Q: What does r2SCAN+U give for NiPd₂F₆ in No. 193?
A: The unit cell volume (18 atoms) is 284.4 Å³.

Task: estimate the GGA-PBEsol result for ZnTe in No. 160.
Answer: unit cell volume (hexagonal axes, Z = 3) 167.6 Å³

Q: What does GGA-PBEsol give for Cd₂Ga₂O₅ in No. 160?
A: The volume of the unit cell (hexagonal axes) is 340.4 Å³ and the number of formula units Z is 3.

Q: What does GGA-PBEsol give for Y2LiSb4 in P-4m2?
A: The volume of the conventional unit cell is 172.6 Å³ and the number of formula units Z is 1.

Q: What does SevenNet-l3i5 (machine-learned potential) give for Ti₆CoAu in No. 139 (remark: doubtful: it relaxed to a cell whose proportions differ from the given one's by over 8%)?
A: The unit cell volume (16 atoms) is 258.1 Å³ and the volume per atom is 16.13 Å³.

Task: estimate the vdW-DF2 result for Pd₄CuAl₃ in No. 123.
Answer: conventional cell volume 125.0 Å³ and number of atoms in the cell 8

Q: What does LAK give for Cs2LiAlH6 in Fm-3m?
A: The unit-cell volume (Z = 4) is 621.7 Å³.

Task: estimate the r2SCAN+rVV10 result for CsNaAsCl₆ in No. 149.
Answer: cell volume 295.6 Å³ and number of atoms in the cell 9

Q: What does r²SCAN give for GeSi₃O₈ in No. 154?
A: The unit cell volume (36 atoms) is 461.9 Å³.

Task: estimate the r2SCAN+rVV10 result for FrYS₂ in No. 194.
Answer: volume of the conventional unit cell 235.0 Å³, number of formula units Z 2 and volume per atom 29.38 Å³

Q: What does r²SCAN give for Ho4Ir7Ge6 in Im-3m?
A: The unit cell volume (34 atoms) is 577.0 Å³.

Q: What does GGA-PBEsol give for MoSi₂C₃ in No. 156?
A: The cell volume (6 atoms) is 66.51 Å³.